Calculated properties

formula; symmetry; case; functional; remark; result; experiment
Ag2BiGeTe4; #121; -; r2SCAN+rVV10; -; "formation energy relative to the convex hull 135 meV per atom; cohesive energy per atom 2.88 eV atom⁻¹; D(EF) 0.30 per eV per atom; unrenormalised electronic heat capacity coefficient 5.68 mJ/(mol K²); ρ 6.28 g cm⁻³; ΔEf with SOC -0.011 eV atom⁻¹"; -
Sc2Cu2Zn3; #12; -; r²SCAN; -; "formation energy relative to the convex hull 18 meV per atom; cohesive energy per atom 3.21 eV atom⁻¹; D(EF) 0.54 per eV per atom; unrenormalised electronic heat capacity coefficient 8.96 mJ/(mol K²); ρ 6.24 g cm⁻³"; -
HfRuB2; #62; -; r2SCAN, harmonic, at constant volume; -; harmonic heat capacity at 298 K by r2SCAN 73.6 J/(mol K); -
Cu4AgCd2; #148; -; a learned potential, quasi-harmonic to first order, at constant pressure, without any electrons' part, on a structure that the potential relaxed and DFT didn't; -; heat capacity at constant pressure at 300 K by a learned potential 174.3 J/(mol K); -
HfNi4Zn2Ge; #123; -; PBEsol+DMFT; -; Sommerfeld constant 11.880 mJ/(mol K²); -
Co2PtNi; I4/mmm; -3% biaxial strain in the (100) plane, other dimensions held; PBEsol+DMFT; -; Sommerfeld constant 44.96 mJ/(mol K²); -
TiSeTe; #216; -; r²SCAN; -; "minimum optical phonon frequency ω_min at the Γ point (imaginary modes negative) 77.78 cm-1; average linear thermal expansion coefficient at 300 K 14.68 ppm/°C; Grüneisen γ(300 K) 1.112; constant-pressure heat capacity at 300 K 73.26 J/(mol K); S(298.15 K) 114.48 J/(mol K)"; -
Na3NiH5; Cmcm; -; r²SCAN; -; "phonon entropy Sph(50 K) 12.6 J/(mol K); phonon entropy Sph(100 K) 50.4 J/(mol K); phonon entropy Sph(200 K) 118.8 J/(mol K); phonon entropy Sph(298 K) 171.0 J/(mol K); phonon entropy Sph(600 K) 283.5 J/(mol K); phonon entropy Sph(1000 K) 381.6 J/(mol K)"; -
ScTi2Co2; #139; -; r²SCAN; -; "formation energy relative to the convex hull 159 meV per atom; cohesive energy per atom 4.74 eV atom⁻¹; D(EF) 0.58 per eV per atom; unrenormalised electronic heat capacity coefficient 6.80 mJ/(mol K²); ρ 5.44 g cm⁻³"; -
elemental manganese (Mn); #223; -; PBEsol+DMFT; -; Sommerfeld constant 8.526 mJ/(mol K²); Mn (α, I-43m): Sommerfeld coefficient = 13.8 mJ/(mol K²)
SrTi2O5; #5; -; r²SCAN; -; "isochoric heat capacity CV at T = 50 K 24.8 J/(mol K); isochoric heat capacity CV at T = 100 K 63.2 J/(mol K); isochoric heat capacity CV at T = 200 K 121.6 J/(mol K); isochoric heat capacity CV at T = 298 K 152.0 J/(mol K); isochoric heat capacity CV at T = 600 K 184.8 J/(mol K); isochoric heat capacity CV at T = 1000 K 193.6 J/(mol K)"; -
Co2Pt2Cu3; I4mm; -; PBEsol+DMFT; -; Sommerfeld constant 85.82 mJ/(mol K²); -
NbV3As4Te4; C2; -; PBEsol+DMFT; -; Sommerfeld constant 81.24 mJ/(mol K²); -
AgRh7; #166; -; PBEsol+DMFT; -; Sommerfeld constant 28.608 mJ/(mol K²); -
TaVSb4; #8; -; r²SCAN; -; "formation energy relative to the convex hull 52 meV per atom; cohesive energy per atom 3.94 eV atom⁻¹; D(EF) 0.15 per eV per atom; unrenormalised electronic heat capacity coefficient 2.16 mJ/(mol K²); ρ 9.11 g cm⁻³; ΔEf with SOC -0.132 eV atom⁻¹"; -
Na2MnCrTe4; #10; -; r2SCAN+rVV10; -; "formation energy relative to the convex hull 22 meV per atom; cohesive energy per atom 3.16 eV atom⁻¹; D(EF) 0.27 per eV per atom; unrenormalised electronic heat capacity coefficient 5.12 mJ/(mol K²); ρ 5.24 g cm⁻³; ΔEf with SOC -0.719 eV atom⁻¹"; -
TiMo8; #139; -; PBEsol+DMFT; -; Sommerfeld constant 13.050 mJ/(mol K²); -
Y3Zn3Si; #44; -; r²SCAN; -; "formation energy relative to the convex hull 64 meV per atom; cohesive energy per atom 3.58 eV atom⁻¹; D(EF) 0.70 per eV per atom; unrenormalised electronic heat capacity coefficient 11.48 mJ/(mol K²); ρ 5.30 g cm⁻³"; -
YPdCu4; #187; -; r²SCAN; -; "formation energy relative to the convex hull 28 meV per atom; cohesive energy per atom 4.29 eV atom⁻¹; D(EF) 0.53 per eV per atom; unrenormalised electronic heat capacity coefficient 7.50 mJ/(mol K²); ρ 8.19 g cm⁻³"; -
SbRh3; #221; -; PBEsol+DMFT; -; Sommerfeld constant 4.484 mJ/(mol K²); -
amorphous W70B17Si13; -; -; r²SCAN; a learned potential made the glass; "phonon entropy at 300 K 3.61 k_B per atom; ZPVE 44.0 meV per atom"; -
CaAu2Zn10; #69; -; r²SCAN; -; "formation energy relative to the convex hull 78 meV per atom; cohesive energy per atom 2.01 eV atom⁻¹; D(EF) 0.33 per eV per atom; unrenormalised electronic heat capacity coefficient 10.0 mJ/(mol K²); ρ 8.55 g cm⁻³; ΔEf with SOC -0.199 eV atom⁻¹"; -
Hf3Mn8In; #156; -; r²SCAN; -; "formation energy relative to the convex hull 13 meV per atom; cohesive energy per atom 4.08 eV atom⁻¹; D(EF) 0.68 per eV per atom; unrenormalised electronic heat capacity coefficient 19.1 mJ/(mol K²); ρ 9.47 g cm⁻³; ΔEf with SOC -0.145 eV atom⁻¹"; -
SrMgNi2Si2; #164; -; PBEsol+DMFT; -; Sommerfeld constant 6.684 mJ/(mol K²); -
CaMgSb; #139; -; r²SCAN; -; "minimum optical phonon frequency ω_min at the Γ point (imaginary modes negative) 75.10 cm-1; average linear thermal expansion coefficient at 300 K 16.30 ppm/°C; Grüneisen γ(300 K) 1.530; constant-pressure heat capacity at 300 K 73.35 J/(mol K); S(298.15 K) 106.95 J/(mol K)"; -
Pt3In7; Im-3m; -; r²SCAN; -; "phonon entropy Sph(50 K) 72 J/(mol K); phonon entropy Sph(100 K) 188 J/(mol K); phonon entropy Sph(200 K) 342 J/(mol K); phonon entropy Sph(298 K) 438 J/(mol K); phonon entropy Sph(600 K) 610 J/(mol K); phonon entropy Sph(1000 K) 737 J/(mol K)"; -
SrBi2O3(TeO3); #146; -; r²SCAN; -; "isochoric heat capacity CV at T = 50 K 63 J/(mol K); isochoric heat capacity CV at T = 100 K 123 J/(mol K); isochoric heat capacity CV at T = 200 K 185 J/(mol K); isochoric heat capacity CV at T = 298 K 212 J/(mol K); isochoric heat capacity CV at T = 600 K 238 J/(mol K); isochoric heat capacity CV at T = 1000 K 245 J/(mol K)"; -
Sr5Ir6O18; #204; -; r²SCAN; -; "formation energy relative to the convex hull 148 meV per atom; cohesive energy per atom 5.13 eV atom⁻¹; D(EF) 0.46 per eV per atom; unrenormalised electronic heat capacity coefficient 31.3 mJ/(mol K²); ρ 7.77 g cm⁻³; ΔEf with SOC -1.615 eV atom⁻¹"; -
Ta2PtC; R-3m; -; r²SCAN; -; "formation energy relative to the convex hull 102 meV per atom; cohesive energy per atom 7.95 eV atom⁻¹; D(EF) 0.61 per eV per atom; unrenormalised electronic heat capacity coefficient 5.80 mJ/(mol K²); ρ 16.67 g cm⁻³; ΔEf with SOC -0.650 eV atom⁻¹"; -
V2WRu9; #160; -; r²SCAN; -; "formation energy relative to the convex hull 67 meV per atom; cohesive energy per atom 6.25 eV atom⁻¹; D(EF) 1.06 per eV per atom; unrenormalised electronic heat capacity coefficient 29.9 mJ/(mol K²); ρ 12.1 g cm⁻³; ΔEf with SOC -0.085 eV atom⁻¹"; -
CaVSi2O6; #15; -; r2SCAN+U; -; "isochoric heat capacity CV at T = 50 K 16 J/(mol K); isochoric heat capacity CV at T = 100 K 58 J/(mol K); isochoric heat capacity CV at T = 200 K 127 J/(mol K); isochoric heat capacity CV at T = 298 K 167 J/(mol K); isochoric heat capacity CV at T = 600 K 219 J/(mol K); isochoric heat capacity CV at T = 1000 K 237 J/(mol K)"; -
C15 TaCo2; -; -; PBEsol+DMFT; -; Sommerfeld constant 19.548 mJ/(mol K²); -